Calculated properties

NaGeSb [P3m1, no. 156] by MACE-MPA-0 (machine-learned potential) -> unit cell volume (3 atoms) 82.25 Å³
In2PbF4 [I4/mmm, no. 139] by rev-vdW-DF2 -> unit cell volume 272.4 Å³, number of atoms in the cell 14, volume per atom 19.46 Å³
K2GaAlSe4 [I-4] by r2SCAN+rVV10 -> unit cell volume 447.4 Å³, number of atoms in the cell 16
Ga5P2As3 [R3m] by GFN1-xTB (tight binding) -> unit cell volume (hexagonal axes, 30 atoms) 700.1 Å³
WFe4 [I4/mmm, no. 139] by DFT-r2SCAN -> unit cell volume (10 atoms) 123.6 Å³
RhZrTe2 [P21/c] by r2SCAN+rVV10 -> unit cell volume (Z = 4) 407.5 Å³, volume per atom 25.47 Å³
ZnGaAlSe3Te [P1, no. 1] by SevenNet-l3i5 (machine-learned potential) -> unit cell volume (Z = 1) 187.3 Å³, volume per atom 26.75 Å³
TaPdPt2 [P21/m, no. 11] by DFT-r2SCAN -> unit cell volume (16 atoms) 246.6 Å³
alpha-V2O5 [Pmmn, no. 59] by r2SCAN+D4 -> unit cell volume (Z = 2) 174.6 Å³, volume per atom 12.47 Å³
Ge3Si6C [Cm, no. 8] by DFT-r2SCAN -> unit cell volume (20 atoms) 375.9 Å³
BaSrNi2O6 [P-6m2, no. 187] by LDA+U -> unit cell volume (10 atoms) 120.0 Å³, volume per atom 12.00 Å³
SrCaPt6O8 [Pm-3, no. 200] by MACE-MPA-0 (machine-learned potential) -> unit cell volume 203.2 Å³, number of formula units Z 1, volume per atom 12.70 Å³
CaRhSi3 [I4mm, no. 107] by DFT-r2SCAN -> unit cell volume (Z = 2) 171.2 Å³, volume per atom 17.12 Å³
VAl [Cmmm, no. 65] by DFT-r2SCAN -> unit cell volume 56.10 Å³, number of formula units Z 2
InBiO4 [C2/c, no. 15] by PET-OMat-S (machine-learned potential) -> unit cell volume (Z = 4) 317.3 Å³
NaGeSbO5 [C2/c] by r2SCAN+rVV10 -> unit cell volume (32 atoms) 390.1 Å³